First-principles data

| formula | space group | system | experiment | theory | remark | result |
|---|---|---|---|---|---|---|
| monoclinic MoO₂Br₂ | Cc, No. 9 | - | - | r²SCAN+D4 | - | minimum optical vibrational frequency 49 cm^-1; maximum phonon frequency ω_max at Γ (with NAC) 944 cm^-1; total bandwidth of hyperbolic dispersion 228 cm^-1 |
| tetragonal CaLi₄N₂ | I4₁/amd, No. 141 | lattice fixed to that of Li₄SrN₂ | - | PBE | - | calculated minimum direct band gap 1.308 eV |
| tetragonal Ir₂CoTi | P4mm, No. 99 | - | - | PBEsol | - | lowest ω_opt(Γ) (< 0 if imaginary) 112.5 cm^-1 |
| orthorhombic BiAgSBr₂ | Cmcm, No. 63 | - | - | r²SCAN+D4 | - | volume 26.0 Å3/atom |
| MgAuIn | F-43m | - | - | r2SCAN | - | smallest principal plasma frequency ħω_p 7.63 eV; total solar absorptance of a smooth, flat surface 21 %; quasi-static Q_LSPR (−ε1/ε2) at 633 nm 3.08; reflectance (633 nm) 87 %; luminous transmittance in daylight (10 nm film) 53 %; reflectance contrast between polarisations at 633 nm 0 points |
| tetragonal Pt₄Pd₃Ir₃H₂ | P-4m2, No. 115 | wavelength: 633, thickness: 10 | - | PBEsol, from the optical spectrum | - | plasma frequency ωp of the free electrons 6.00 eV |
| cubic Cs₆OSe₂ | Fm-3m, No. 225 | - | - | HSE06+D3 | - | calculated electronic band gap 3.03 eV |
| orthorhombic PtGeS₃ | Pmma, No. 51 | - | - | a learned potential, on a structure that the potential relaxed and DFT didn't | - | volume of the MLFF-optimized structure without DFT optimization 20.89 Å3/atom; E_f (MLIP energy and geometry, not DFT-relaxed) -0.427 eV atom⁻¹; energy relative to competing phases from a machine-learning potential, on a geometry optimized with the potential but not with DFT 52 meV/atom |
| tetragonal W₂CaBaO₈ | I-4, No. 82 | - | - | PBEsol | doubtful | electron effective mass m* 2.11 m0 |
| tetragonal HfSrN₂ | P4/nmm, No. 129 | - | - | r2SCAN | - | E_f -1.62 eV atom⁻¹ |
| orthorhombic TlF | Pbcm, No. 57 | - | - | r2SCAN | - | high-frequency dielectric constant 4.45 |
| tetragonal ordered Ta₀.₅Nb₀.₅C | P4/mmm, No. 123 | - | - | PBEsol | - | lowest ω_opt(Γ) (< 0 if imaginary) 181.3 cm^-1 |
| monoclinic Ti₂ThO₆ | C2/c, No. 15 | - | density = 6.462 g/cm³ (α, single crystal, from lattice constants, X-ray) | r2SCAN | - | density ρ 6.43 g cm⁻³; energy relative to competing phases 2 meV/atom; cohesive energy 7.21 eV atom⁻¹ |
| monoclinic NiSc₂Ge | P2₁/m, No. 11 | - | - | PBE | - | magnetic moment 0.00 μ_B/atom |
| Sn2Sb12P7 | P-3 | - | - | r2SCAN | - | volume 29.8 Å3/atom |
| cubic HgF₂ | - | uniaxial strain ∥ [111]: -2.4% | - | HSE06@PBE | - | calculated electronic band gap 2.85 eV |